At the r2SCAN+U level, BaMn3(P2O7)2 in P21/c shows a mean on-site interatomic force constant (IFC) for Ba of 95 N/m, a mean on-site interatomic force constant (IFC) for Mn of 133 N/m, a mean on-site interatomic force constant (IFC) for P of 1009 N/m and a mean on-site interatomic force constant (IFC) for O of 348 N/m.
At the r2SCAN meta-GGA level, magnesium germanium phosphide in P-4m2, no. 115 shows a mean on-site interatomic force constant (IFC) for Mg of 118 N/m, a mean on-site interatomic force constant (IFC) for Ge of 186 N/m and a mean on-site interatomic force constant (IFC) for P of 166 N/m.
According to r2SCAN+rVV10, Ba₂Zn₂As₃ in C2/m, no. 12 has a mean on-site interatomic force constant (IFC) for Ba of 74 N/m, a mean on-site interatomic force constant (IFC) for Zn of 68 N/m and a mean on-site interatomic force constant (IFC) for As of 101 N/m.
At the r2SCAN meta-GGA level, Sr5Al9 in R-3m shows a mean on-site interatomic force constant (IFC) for Sr of 66 N/m and a mean on-site interatomic force constant (IFC) for Al of 72 N/m.
At the r2SCAN meta-GGA level, Tb₂Ti₂O₅S₂ in I4/mmm, no. 139 shows a mean on-site interatomic force constant (IFC) for Tb of 181 N/m, a mean on-site interatomic force constant (IFC) for Ti of 345 N/m, a mean on-site interatomic force constant (IFC) for O of 191 N/m and a mean on-site interatomic force constant (IFC) for S of 130 N/m.
According to r2SCAN meta-GGA, half-Heusler zirconium nickel tin has a mean on-site interatomic force constant (IFC) for Zr of 179 N/m, a mean on-site interatomic force constant (IFC) for Ni of 145 N/m and a mean on-site interatomic force constant (IFC) for Sn of 171 N/m.
At the r2SCAN meta-GGA level, Al₃CrS₆ in R3, no. 146 shows a mean on-site interatomic force constant (IFC) for Al of 133 N/m, a mean on-site interatomic force constant (IFC) for Cr of 209 N/m and a mean on-site interatomic force constant (IFC) for S of 153 N/m.
At the r2SCAN meta-GGA level, Cu₇Ge in Fm-3m, no. 225 shows a mean on-site interatomic force constant (IFC) for Cu of 103 N/m and a mean on-site interatomic force constant (IFC) for Ge of 115 N/m.
At the r2SCAN meta-GGA level, wurtsalt ZnZrN₂ in P3m1, no. 156 shows a mean on-site interatomic force constant (IFC) for Zn of 129 N/m, a mean on-site interatomic force constant (IFC) for Zr of 280 N/m and a mean on-site interatomic force constant (IFC) for N of 216 N/m.
At the r2SCAN meta-GGA level, HoRe₂ in P6₃/mmc, no. 194 shows a mean on-site interatomic force constant (IFC) for Ho of 159 N/m and a mean on-site interatomic force constant (IFC) for Re of 198 N/m.
At the r2SCAN meta-GGA level, silver metagermanate in Cmc2₁, no. 36 shows a mean on-site interatomic force constant (IFC) for Ag of 65 N/m, a mean on-site interatomic force constant (IFC) for Ge of 540 N/m and a mean on-site interatomic force constant (IFC) for O of 226 N/m.
According to r2SCAN+rVV10, ordered Cd₀.₅Zn₀.₅Te in P3m1, no. 156 has a mean on-site interatomic force constant (IFC) for Cd of 87 N/m, a mean on-site interatomic force constant (IFC) for Zn of 73 N/m and a mean on-site interatomic force constant (IFC) for Te of 113 N/m.
According to r2SCAN meta-GGA, SrAg₂TiF₈ in P2/m, no. 10 has a mean on-site interatomic force constant (IFC) for Ag of 60 N/m, a mean on-site interatomic force constant (IFC) for Sr of 96 N/m, a mean on-site interatomic force constant (IFC) for Ti of 456 N/m and a mean on-site interatomic force constant (IFC) for F of 106 N/m.
At the r2SCAN+U+rVV10 level, cesium chromium trichloride in C2/c, no. 15 shows a mean on-site interatomic force constant (IFC) for Cs of 25 N/m, a mean on-site interatomic force constant (IFC) for Cr of 130 N/m and a mean on-site interatomic force constant (IFC) for Cl of 65 N/m.
At the r2SCAN+U level, marokite-type manganese(II,III) oxide shows a mean on-site interatomic force constant (IFC) for Mn of 239 N/m and a mean on-site interatomic force constant (IFC) for O of 181 N/m.
According to r2SCAN+U, CaNi(CO₃)₂ in R-3, no. 148 has a mean on-site interatomic force constant (IFC) for Ca of 127 N/m, a mean on-site interatomic force constant (IFC) for Ni of 191 N/m, a mean on-site interatomic force constant (IFC) for C of 899 N/m and a mean on-site interatomic force constant (IFC) for O of 405 N/m.